Computed values

A (10-10) slab of FrICl2 (R-3m) (film 10.9 angstroms in thickness) was studied in LAK, where its computed band-gap energy equals 2.8 eV. Y$_4$RuAs$_3$ (Pm$\bar{3}$m, cubic) was studied in r²SCAN, where its computed band-gap energy equals 0.0 eV. In2SnGeGa2Se6 (Amm2) (+2.25% biaxial strain in the (001) plane, other dimensions held) was studied in HSE12s, where its computed band-gap energy equals 0.0 eV. As measured, unstrained PbO (massicot (β), Pbcm) has a band gap of 2.8 eV (approximate value). Within MS-B86bl, beta-lead(II) oxide (+1% (100) biaxial strain, out-of-plane dimension fixed) is found to have a computed band-gap energy of 2.2 eV. Ba$_{31}$LaTi$_7$BN$_{32}$ (P1, triclinic) was studied in r2SCANh, where its computed band-gap energy equals 1.8 eV. half-Heusler TiRhBi was studied in GW (G0W0 from r2SCAN), where its computed band-gap energy equals 1.0 eV. SnSbTe3 (P21/m) was studied in HSE, where its computed band-gap energy equals 0.0 eV. Ba$_3$Ca$_2$Sb$_4$ (C2/m, monoclinic) was studied in HSE, where its computed band-gap energy equals 0.1 eV. Within r²SCAN, Rb$_3$AgF$_7$ (P4/mbm, tetragonal) is found to have a computed band-gap energy of 0.1 eV. Within HSE, a random mixed crystal of Fe$_{0.125}$Se$_{0.875}$O$_2$ (P4$_2$/mbc, tetragonal) (remark: The cell didn't keep the structure that is given, since its atoms moved up to 1.5 Å from their sites and it was strained by 6%, so its values are those of a distorted form) is found to have a computed band-gap energy of 1.6 eV. Experiment gives Ti2InN (Cr2AlC type, P63/mmc) a band gap of 0 eV (a metal, no gap). Ti$_2$InN (R$\bar{3}$m, rhombohedral) was studied in N12, where its computed band-gap energy equals 0.0 eV. Within GW (G0W0 from PBE), Ca2PbBr6 (C2/m) (+2.4% biaxial strain in the (001) plane, other dimensions held) is found to have a computed band-gap energy of 5.0 eV. Cs$_3$Pd$_2$Br$_7$ (I4/mmm, tetragonal) was studied in HSE, where its computed band-gap energy equals 1.2 eV. Y$_2$BeO$_4$ (Pnma, orthorhombic) was studied in HSE, where its computed band-gap energy equals 5.8 eV. Within HSE, C18H16CdN14O2 (P-1) is found to have a computed band-gap energy of 4.0 eV. Within r²SCAN, K$_2$Ba$_2$Bi$_2$WTeO$_{12}$ (P2/m, monoclinic) is found to have a computed band-gap energy of 1.1 eV.